amorphous Al0.6La0.33Mg0.07O1.047N0.278; r2SCAN+rVV10 (remark: a learned potential made the glass); vibrational entropy at 300 K 2.16 k_B per atom; zero-point energy 76.4 meV/atom
amorphous (SiO2)0.936(P2O5)0.064; r2SCAN+rVV10 (remark: a learned potential made the glass); vibrational entropy at 300 K 1.70 k_B per atom; zero-point energy 105 meV/atom
amorphous Ge36Si17As16Te31; r2SCAN+rVV10 (remark: a learned potential made the glass); vibrational entropy at 300 K 4.59 k_B per atom; zero-point energy 30.3 meV/atom
amorphous W50Ir40Ta10; r2SCAN meta-GGA (remark: a learned potential made the glass); vibrational entropy at 300 K 4.69 k_B per atom; zero-point energy 24.7 meV/atom
amorphous Al0.77Si0.23O0.646N0.646; r2SCAN+rVV10 (remark: a learned potential made the glass); vibrational entropy at 300 K 1.43 k_B per atom; zero-point energy 97.0 meV/atom
amorphous (In2O3)0.429(ZnO)0.571; r2SCAN+rVV10 (remark: a learned potential made the glass); vibrational entropy at 300 K 2.78 k_B per atom; zero-point energy 58.4 meV/atom
amorphous (SnO2)0.5(ZnO)0.233(Ga2O3)0.111(ZrO2)0.156; r2SCAN+rVV10 (remark: a learned potential made the glass); vibrational entropy at 300 K 2.41 k_B per atom; zero-point energy 67.2 meV/atom
amorphous Si0.66Zr0.22Ba0.12O0.481N0.933; r2SCAN+rVV10 (remark: a learned potential made the glass); vibrational entropy at 300 K 1.80 k_B per atom; zero-point energy 93.8 meV/atom
amorphous Si45C22N11H22 (at.%, mass density 2.372 g cm⁻³); r2SCAN+rVV10 (remark: a learned potential made the glass); vibrational entropy at 300 K 1.27 k_B per atom; zero-point energy 125 meV/atom
amorphous Si30Ge18Te36Se16; r2SCAN+rVV10 (remark: a learned potential made the glass); vibrational entropy at 300 K 4.55 k_B per atom; zero-point energy 33.4 meV/atom
amorphous B60Si40 (mass density 2.282 g cm⁻³); r2SCAN+rVV10 (remark: a learned potential made the glass); vibrational entropy at 300 K 1.58 k_B per atom; zero-point energy 91.1 meV/atom
amorphous Si87Al13 oxynitride with 43% N; r2SCAN+rVV10 (remark: a learned potential made the glass); vibrational entropy at 300 K 1.42 k_B per atom; zero-point energy 106 meV/atom
amorphous (ZnO)0.56(SiO2)0.3(SnO2)0.14; r2SCAN+rVV10 (remark: a learned potential made the glass); vibrational entropy at 300 K 2.36 k_B per atom; zero-point energy 76.4 meV/atom
amorphous W79B21; r2SCAN meta-GGA (remark: a learned potential made the glass); vibrational entropy at 300 K 3.74 k_B per atom; zero-point energy 42.0 meV/atom
amorphous (Ta2O5)0.602(Al2O3)0.25(TiO2)0.148; r2SCAN+rVV10 (remark: a learned potential made the glass); vibrational entropy at 300 K 2.21 k_B per atom; zero-point energy 76.8 meV/atom
amorphous Al0.55Si0.45O0.827N0.599; r2SCAN+rVV10 (remark: a learned potential made the glass); vibrational entropy at 300 K 1.44 k_B per atom; zero-point energy 100 meV/atom